## AuC2SnZr4 (space group P-6m2, no. 187)
r²SCAN results
Sn 5p orbital occupancy per atom: 2.8
occupied Sn 5p band centre relative to EF: -2.93 eV
C 2p orbital occupancy per atom: 3.3
occupied C 2p band centre relative to EF: -3.29 eV

## Fr3H7Ru (space group Fmm2, no. 42)
r²SCAN results
Ru 4d orbital occupancy per atom: 7.5
band center ε_4d − E_VBM of occupied Ru states: -1.61 eV
H 1s orbital occupancy per atom: 1.3
band center ε_1s − E_VBM of occupied H states: -2.81 eV

## BaPd2SnSe4 (space group I-42m)
r2SCAN+rVV10 results
Ba 5p orbital occupancy per atom: 6.0
occupied Ba 5p band centre relative to EF: -13.10 eV
Pd 4d orbital occupancy per atom: 9.2
occupied Pd 4d band centre relative to EF: -2.34 eV
Sn 5s orbital occupancy per atom: 1.4
occupied Sn 5s band centre relative to EF: -8.16 eV

## AuCa2Pt3Sn4 (space group P-4m2, no. 115)
r²SCAN results
Sn 5p orbital occupancy per atom: 3.0
occupied Sn 5p band centre relative to EF: -3.43 eV

## Al3Y3Zn2 (space group Cmcm, no. 63)
r²SCAN results
Y 4d orbital occupancy per atom: 2.2
occupied Y 4d band centre relative to EF: -1.76 eV
Zn 3d orbital occupancy per atom: 9.9
occupied Zn 3d band centre relative to EF: -7.39 eV
Al 3p orbital occupancy per atom: 2.7
occupied Al 3p band centre relative to EF: -2.14 eV

## Zr3Rh4Si4 (space group Immm)
r²SCAN results
Zr 4d orbital occupancy per atom: 3.1
occupied Zr 4d band centre relative to EF: -2.62 eV
Rh 4d orbital occupancy per atom: 8.3
occupied Rh 4d band centre relative to EF: -3.21 eV
Si 3p orbital occupancy per atom: 2.9
occupied Si 3p band centre relative to EF: -3.78 eV

## CaLiPb (space group P-6m2, no. 187)
r²SCAN results
Pb 6s orbital occupancy per atom: 1.7
occupied Pb 6s band centre relative to EF: -8.09 eV
Pb 6p orbital occupancy per atom: 4.0
occupied Pb 6p band centre relative to EF: -1.18 eV

## CuU3O10 (space group P-1)
r2SCAN+U results
O 2p orbital occupancy per atom: 4.5
band center ε_2p − E_VBM of occupied O states: -2.76 eV

## Ag2La3Pd (space group Cmmm, no. 65)
r²SCAN results
Ag 4d orbital occupancy per atom: 9.7
occupied Ag 4d band centre relative to EF: -5.03 eV

## C8H28Cl8N4O2Sn (space group P-1)
r2SCAN+rVV10 results
Cl 3p orbital occupancy per atom: 5.5
band center ε_3p − E_VBM of occupied Cl states: -0.88 eV

## Cs3Cd4F12 (space group Im-3m)
r²SCAN results
Cs 5p orbital occupancy per atom: 6.0
occupied Cs 5p band centre relative to EF: -4.61 eV
Cd 4d orbital occupancy per atom: 9.9
occupied Cd 4d band centre relative to EF: -5.31 eV
F 2p orbital occupancy per atom: 5.8
occupied F 2p band centre relative to EF: -1.60 eV

## HfTi3 (space group P63/mmc)
r²SCAN results
Hf 5d orbital occupancy per atom: 3.3
occupied Hf 5d band centre relative to EF: -1.72 eV
Ti 3d orbital occupancy per atom: 2.9
occupied Ti 3d band centre relative to EF: -1.41 eV

## AsSnTe3Tl (space group P21/m, no. 11)
r2SCAN+rVV10 results
Sn 5p orbital occupancy per atom: 2.0
occupied Sn 5p band centre relative to EF: -4.12 eV
As 4s orbital occupancy per atom: 1.8
occupied As 4s band centre relative to EF: -11.27 eV
As 4p orbital occupancy per atom: 3.1
occupied As 4p band centre relative to EF: -4.10 eV

## ZnSc2VO6 (space group P1)
r2SCAN+U results
Zn 3d orbital occupancy per atom: 9.9
band center ε_3d − E_VBM of occupied Zn states: -5.68 eV
Sc 3d orbital occupancy per atom: 1.2
band center ε_3d − E_VBM of occupied Sc states: -4.08 eV
V 3d orbital occupancy per atom: 2.9
band center ε_3d − E_VBM of occupied V states: -3.52 eV

## CeFeRhSi2 (space group I-4m2, no. 119)
r²SCAN results
Ce 5d orbital occupancy per atom: 2.4
occupied Ce 5d band centre relative to EF: -2.79 eV
Ce 4f orbital occupancy per atom: 1.1
occupied Ce 4f band centre relative to EF: -0.49 eV
Fe 3d orbital occupancy per atom: 6.9
occupied Fe 3d band centre relative to EF: -1.80 eV

## La2NiSi (space group Amm2, no. 38)
r²SCAN results
Si 3p orbital occupancy per atom: 3.0
occupied Si 3p band centre relative to EF: -2.31 eV

## BPdV (space group Cmcm, no. 63)
r²SCAN results
V 3d orbital occupancy per atom: 3.8
occupied V 3d band centre relative to EF: -2.64 eV
Pd 4d orbital occupancy per atom: 9.2
occupied Pd 4d band centre relative to EF: -3.33 eV
B 2p orbital occupancy per atom: 2.6
occupied B 2p band centre relative to EF: -5.09 eV

## RbPdAuCl6 (space group Cm)
r2SCAN+rVV10 results
Cl 3p orbital occupancy per atom: 5.4
band center ε_3p − E_VBM of occupied Cl states: -2.74 eV

## K2O9Si3Sn (space group R3, no. 146)
r²SCAN results
K 3p orbital occupancy per atom: 6.0
band center ε_3p − E_VBM of occupied K states: -11.06 eV
Sn 5s orbital occupancy per atom: 0.6
band center ε_5s − E_VBM of occupied Sn states: -6.59 eV
Sn 5p orbital occupancy per atom: 0.9
band center ε_5p − E_VBM of occupied Sn states: -4.01 eV

## La2MoTe3O12 (space group Pnma)
r²SCAN results
Te 5s orbital occupancy per atom: 1.4
band center ε_5s − E_VBM of occupied Te states: -7.87 eV
Te 5p orbital occupancy per atom: 1.9
band center ε_5p − E_VBM of occupied Te states: -3.77 eV
O 2p orbital occupancy per atom: 4.8
band center ε_2p − E_VBM of occupied O states: -2.15 eV

## AsC2PTa4 (space group P-6m2, no. 187)
r²SCAN results
As 4p orbital occupancy per atom: 3.7
occupied As 4p band centre relative to EF: -4.51 eV
P 3p orbital occupancy per atom: 3.7
occupied P 3p band centre relative to EF: -4.70 eV

## KGdTe4 (space group P4/nbm)
r2SCAN+rVV10 results
K 3p orbital occupancy per atom: 6.0
band center ε_3p − E_VBM of occupied K states: -14.59 eV
Gd 5d orbital occupancy per atom: 2.0
Gd 4f orbital occupancy per atom: 7.1
band center ε_4f − E_VBM of occupied Gd states: -5.83 eV
Te 5s orbital occupancy per atom: 1.8

## C8H6BrN3O (space group P-1, no. 2)
r2SCAN+rVV10 results
N 2p orbital occupancy per atom: 3.0
band center ε_2p − E_VBM of occupied N states: -4.70 eV
Br 4p orbital occupancy per atom: 5.0
band center ε_4p − E_VBM of occupied Br states: -2.09 eV

## SbSiZr (space group P4/nmm, no. 129)
r²SCAN results
Sb 5p orbital occupancy per atom: 3.4
occupied Sb 5p band centre relative to EF: -2.77 eV

## O6Pd2V (space group P42/mnm, no. 136)
r²SCAN results
Pd 4d orbital occupancy per atom: 7.8
band center ε_4d − E_VBM of occupied Pd states: -4.68 eV
V 3d orbital occupancy per atom: 2.9
band center ε_3d − E_VBM of occupied V states: -3.79 eV
O 2p orbital occupancy per atom: 4.8
band center ε_2p − E_VBM of occupied O states: -4.22 eV

## AlAu2Ti (space group P4/mmm, no. 123)
r²SCAN results
Au 5d orbital occupancy per atom: 9.6
occupied Au 5d band centre relative to EF: -5.60 eV
Ti 3d orbital occupancy per atom: 2.9
occupied Ti 3d band centre relative to EF: -1.75 eV
Al 3p orbital occupancy per atom: 2.5
occupied Al 3p band centre relative to EF: -4.85 eV

## LaNNiZn (space group P4/nmm, no. 129)
r²SCAN results
La 5d orbital occupancy per atom: 1.7
occupied La 5d band centre relative to EF: -2.68 eV
La 4f orbital occupancy per atom: 0.2
occupied La 4f band centre relative to EF: -2.22 eV
Ni 3d orbital occupancy per atom: 8.9
occupied Ni 3d band centre relative to EF: -1.90 eV

## BBiF10Sr (space group P21/c, no. 14)
r²SCAN results
Bi 6s orbital occupancy per atom: 0.9
band center ε_6s − E_VBM of occupied Bi states: -7.82 eV
Bi 6p orbital occupancy per atom: 0.8
band center ε_6p − E_VBM of occupied Bi states: -3.38 eV
B 2p orbital occupancy per atom: 0.8
band center ε_2p − E_VBM of occupied B states: -4.13 eV

## CuInNi2 (space group I4/mmm, no. 139)
r²SCAN results
Ni 3d orbital occupancy per atom: 9.0
occupied Ni 3d band centre relative to EF: -1.59 eV
Cu 3d orbital occupancy per atom: 9.7
occupied Cu 3d band centre relative to EF: -2.98 eV
In 5s orbital occupancy per atom: 1.3
occupied In 5s band centre relative to EF: -6.69 eV

## La2O7Pt2 (space group Fd-3m, no. 227)
r²SCAN results
O 2p orbital occupancy per atom: 4.8
band center ε_2p − E_VBM of occupied O states: -3.43 eV

## Ba8GaN2 (space group C2/m, no. 12)
r2SCAN+rVV10 results
Ba 5p orbital occupancy per atom: 6.0
occupied Ba 5p band centre relative to EF: -14.12 eV
Ga 4s orbital occupancy per atom: 1.8
occupied Ga 4s band centre relative to EF: -5.47 eV
Ga 4p orbital occupancy per atom: 3.0
occupied Ga 4p band centre relative to EF: -0.70 eV

## C20H12Cl4N2O2 (space group P-1)
r2SCAN+rVV10 results
N 2p orbital occupancy per atom: 3.5
band center ε_2p − E_VBM of occupied N states: -3.39 eV
Cl 3p orbital occupancy per atom: 5.0
band center ε_3p − E_VBM of occupied Cl states: -3.08 eV